DFT results

Compound, Space group, System, Theory, Result
rutile-type RuO2, -, -1% uniaxial strain parallel to [001], SevenNet-l3i5 (machine-learned potential), "energy relative to the unstrained cell 0.783 meV/atom; uniaxial stress, positive in tension -2.275 GPa"
PtNiS2, Pmmm, (001) in-plane biaxial strain of +3%, GGA-PBE, "energy relative to the unstrained cell 14.31 meV/atom; mean in-plane stress, positive in tension 4.253 GPa"
AlBNAs, R3m, (10-10) in-plane biaxial strain of +0.8%, LAK, "energy relative to the unstrained cell 1.763 meV/atom; mean in-plane stress, positive in tension 2.989 GPa"
AlBN2, R3m, +1% uniaxial strain parallel to [0001], PET-OMAD-S (machine-learned potential), "energy relative to the unstrained cell 1.508 meV/atom; uniaxial stress, positive in tension 5.991 GPa"
Li3Ga2, R-3m, sheared by +5.4% between the [0001] and [11-20] axes, MACE-MPA-0 (machine-learned potential), energy relative to the unstrained cell 3.643 meV/atom; shear stress 1.420 GPa
fluorite-type AuIn2, -, (111) in-plane biaxial strain of +2%, PET-MAD-S 1.6 (machine-learned potential), "energy relative to the unstrained cell 4.277 meV/atom; mean in-plane stress, positive in tension 1.468 GPa"
CuInSn2P4, I-4, sheared by +2.4% between the [100] and [001] axes, PET-OMAD-S (machine-learned potential), energy relative to the unstrained cell 1.801 meV/atom; shear stress 1.034 GPa
3C-SiC, F-43m, -2.4% uniaxial strain along [110], GFN1-xTB (tight binding), "energy relative to the unstrained cell 7.342 meV/atom; uniaxial stress, positive in tension -8.741 GPa"
sphalerite (ZnS), -, "+2.4% biaxial strain in (001), no Poisson relaxation", r²SCAN, "energy relative to the unstrained cell 11.46 meV/atom; mean in-plane stress, positive in tension 3.690 GPa"
ZnGeN2, R-3m, -3.6% biaxial strain in the (0001) plane, GGA-PBEsol, "energy relative to the unstrained cell 45.01 meV/atom; mean in-plane stress, positive in tension -22.29 GPa"
PbSiGe2, P3m1, (11-20) in-plane biaxial strain of -2%, MACE-MPA-0 (machine-learned potential), "energy relative to the unstrained cell 6.626 meV/atom; mean in-plane stress, positive in tension -2.040 GPa"
Pt10HgPbSi2, Pmmm, (100) in-plane biaxial strain of -1.5%, PET-OMat-S (machine-learned potential), "energy relative to the unstrained cell 4.042 meV/atom; mean in-plane stress, positive in tension -2.717 GPa"